DFT results

[r2SCAN+rVV10] trigonal indium(III) telluride (In2Te3) (P-3m1, No. 164): In-site Vzz = 4.73 ×10²¹ V/m², indium electric field gradient (EFG) asymmetry parameter = 0.00, size of the In NMR quadrupolar coupling CQ = 88.3 MHz, highest In NQR frequency = 14.7 MHz